Calculated properties

Y3Pd7Ge4 (space group C2/m) / r²SCAN / average QTAIM atomic volume of Y 14.9 Å³ / average QTAIM atomic volume of Pd 19.2 Å³ / average QTAIM atomic volume of Ge 17.3 Å³
Cs₄Li₄Te₃S (space group #107) / r²SCAN+D3(BJ) / average high-frequency dielectric constant 4.168 / direction-averaged n(0) 2.042 / birefringence Δn (ne − no) -0.079
HgCd2S3 (space group Cmc21) / r²SCAN / Eg (r2SCAN, no SOC) 1.04 eV
FePd₂Al₃ (space group #164), double counting: fixed, bands: pbesol, kelvin: 600 / PBEsol+DMFT at 600 K with a fixed double counting, paramagnetic / PM-state E_gap (DMFT) 0.0 eV / mass enhancement m*/m from DFT+DMFT 3.02 / Sommerfeld coefficient γ per formula unit from DMFT 26.3 mJ/(mol K²) / largest screened local moment along one axis from paramagnetic DMFT 1.25 Bohr magnetons / largest single-axis instantaneous local moment from dynamical mean-field theory 1.93 Bohr magnetons
hcp Cd (space group #194), -1.5% uniaxial strain along [11-20] / HSE06 / lowest Γ-point phonon frequency excluding acoustic modes (imaginary reported as negative) 39.91 cm⁻¹
LiCaSn (space group P-6m2) / r²SCAN / real part of the relative permittivity at 633 nm 8.2 / imaginary part of the dielectric function at 633 nm 14
KMg₂GaO₄ (space group #121) / optPBE-vdW (remark: doubtful) / hole effective mass (harmonic mean over directions) 5.437 mₑ
CrPS₄, isolated sheet / LDA / ionization potential (IP) 5.59 eV
fcc Rh (space group #225), vacancy-assisted diffusion of substitutional Ni on Rh sites / r²SCAN / energy barrier for three-dimensional migration 1.58 eV / highest transition-state energy among solute hops 1.20 eV / diffusion activation energy 3.40 eV / energy of vacancy formation 1.81 eV / solute-vacancy binding energy (positive = attractive) -0.02 eV
Sr2Bi2O5 (space group Pnma), electrons / r²SCAN + spin-orbit coupling / Seebeck coefficient (1e+18 cm⁻³ doping, 900 K) -721 μV K⁻¹ / Seebeck coefficient (1e+19 cm⁻³ doping, 900 K) -523 μV K⁻¹ / Seebeck coefficient (1e+20 cm⁻³ doping, 900 K) -325 μV K⁻¹ / Seebeck coefficient (1e+21 cm⁻³ doping, 900 K) -134 μV K⁻¹
NaCdSb (space group #61) / r²SCAN / enthalpy of formation -0.44 eV/atom
Zr(0001)/Zn₂SiO₄(213̄1) interface / r²SCAN+rVV10 with HSE06 band edges (remark: this method failed a lab check: a barrier's change between two metals on one substrate) / n-SBH 0.579 eV / p-SBH 4.27 eV